| crystal | space group | system | functional | result | measured |
|---|---|---|---|---|---|
| Ni9Pd2Pt | P4/mmm | - | r²SCAN | formation energy from the elements 0.0 eV atom⁻¹ | - |
| Al4CoNbNi2 | P4/mmm | - | WC | magnetization M 0.1 μ_B/atom | - |
| spinel CoCr2O4 | Fd-3m | - | r²SCAN | Curie–Weiss θ -366 K | Curie-Weiss temperature -650 K (spinel) |
| Sc8CAs3S3 | R-3m | Si substituting for As, 1 in 6 | r²SCAN | unit cell dimension a 7.427 Å; length of lattice vector c 18.44 Å; avg. dopant–NN distance (6 neighbors) 2.636 Å; ΔV/V (per-atom volumes) 0.145 % | - |